DFT results

Y4ZrRu2N (space group C2/c), spin-orbit: if heavy / DFT (r2SCAN) / phonon-limited resistivity at room temperature along the most conductive direction (r2SCAN, with any spin-orbit correction) 77.18 μΩ·cm / ρ_max/ρ_min over directions (r2SCAN, SOC-corrected where applicable) 3.10 / phonon-limited resistivity at 77 K from the Ziman formula (r2SCAN, including any spin-orbit correction) 19.51 μΩ·cm / temperature coefficient of the phonon-limited resistivity at room temperature (r2SCAN, with any spin-orbit correction) 0.359 % per K / Drude relaxation time at room temperature (r2SCAN, with any spin-orbit correction) 10.8 fs / Drude plasma frequency from r2SCAN, SOC-corrected where applicable 2.00 eV
CoNiP4 (space group P21212), spin-orbit: if heavy / DFT (r2SCAN) / phonon-limited resistivity at room temperature along the most conductive direction (r2SCAN, with any spin-orbit correction) 48.67 μΩ·cm / ρ_max/ρ_min over directions (r2SCAN, SOC-corrected where applicable) 1.37 / phonon-limited resistivity at 77 K from the Ziman formula (r2SCAN, including any spin-orbit correction) 8.18 μΩ·cm / temperature coefficient of the phonon-limited resistivity at room temperature (r2SCAN, with any spin-orbit correction) 0.380 % per K / Drude relaxation time at room temperature (r2SCAN, with any spin-orbit correction) 7.8 fs / Drude plasma frequency from r2SCAN, SOC-corrected where applicable 3.32 eV